- LiY3Br2 (P-3m1): r²SCAN mass density 4.48 g/cm^3, energy above the lowest-energy combination of other phases 70 meV/atom, cohesive energy of the solid 3.77 eV atom⁻¹, total density of states (TDOS) at EF 0.39 per eV per atom
- rhombohedral LiGdReH6 (R3m, #160): r²SCAN mass density 6.79 g/cm^3, energy above the lowest-energy combination of other phases 81 meV/atom, cohesive energy of the solid 3.39 eV atom⁻¹
- cubic RbAl3Ge3 (Pm-3n, #223): r2SCAN+rVV10 mass density 3.57 g/cm^3, energy above the lowest-energy combination of other phases 86 meV/atom, cohesive energy of the solid 3.50 eV atom⁻¹, total density of states (TDOS) at EF 0.38 per eV per atom
- Fe2P-type dimanganese phosphide (P-62m, #189): r²SCAN mass density 6.27 g/cm^3, energy above the lowest-energy combination of other phases 13 meV/atom, cohesive energy of the solid 3.82 eV atom⁻¹, total density of states (TDOS) at EF 0.48 per eV per atom; vs observed: density = 6.32 g/cm³ (Fe2P type)
- tetragonal MoRuNiAl (P4mm, #99): GGA-PBEsol mass density 8.985 g/cm^3, nearest-neighbor distance averaged over all atoms 2.537 Å, a 2.804 Å, unit-cell edge length c 6.644 Å, Mo-site bond length averaged over the 14 nearest neighbours 2.796 Å
- monoclinic Ta2O4TeI (Cm, #8): r²SCAN mass density 7.10 g/cm^3, energy above the lowest-energy combination of other phases 31 meV/atom, cohesive energy of the solid 6.08 eV atom⁻¹
- orthorhombic TiNi4Si (Cmmm, #65): r²SCAN mass density 7.22 g/cm^3, energy above the lowest-energy combination of other phases 135 meV/atom, cohesive energy of the solid 5.09 eV atom⁻¹, total density of states (TDOS) at EF 0.70 per eV per atom
- In2Po2Te (R3m): r2SCAN+rVV10 mass density 7.20 g/cm^3, energy above the lowest-energy combination of other phases 34 meV/atom, cohesive energy of the solid 2.82 eV atom⁻¹
- rhombohedral LiAuCl2 (R-3m, #166): r2SCAN+rVV10 mass density 5.54 g/cm^3, energy above the lowest-energy combination of other phases 37 meV/atom, cohesive energy of the solid 3.21 eV atom⁻¹
- monoclinic SbAsO4 (C2/c, #15): r2SCAN+D4 mass density 6.62 g/cm^3, energy above the lowest-energy combination of other phases 105 meV/atom
- K2MnVO5 (Ima2): r2SCAN+U mass density 3.29 g/cm^3, energy above the lowest-energy combination of other phases 167 meV/atom
- tetragonal TlAuS2 (P4/mbm, #127): r²SCAN mass density 7.67 g/cm^3, energy above the lowest-energy combination of other phases 12 meV/atom, cohesive energy of the solid 3.10 eV atom⁻¹
- YHg (Pm-3m): GGA-PBEsol mass density 9.750 g/cm^3, nearest-neighbor distance averaged over all atoms 3.176 Å, a 3.667 Å, Hg-site bond length averaged over the 8 nearest neighbours 3.176 Å; vs observed: a = 3.677 Å (CsCl type)
- monoclinic Cu2ZrS3 (C2/c, #15): r²SCAN mass density 4.61 g/cm^3, energy above the lowest-energy combination of other phases 94 meV/atom, cohesive energy of the solid 4.66 eV atom⁻¹
- PbBr2 (C2/m): r2SCAN+rVV10 mass density 6.30 g/cm^3, cohesive energy of the solid 3.06 eV atom⁻¹; vs observed: PbBr2 (Pnma): density = 6.66 g/cm³ (298 K), cohesive energy = 2.42 eV per atom (heats of formation)
- orthorhombic CsLaCdTe3 (Cmcm, #63): r2SCAN+rVV10 mass density 5.40 g/cm^3, energy above the lowest-energy combination of other phases -20 meV/atom, cohesive energy of the solid 3.68 eV atom⁻¹; vs observed: density = 5.404 g/cm³ (orthorhombic, calculated from X-ray cell)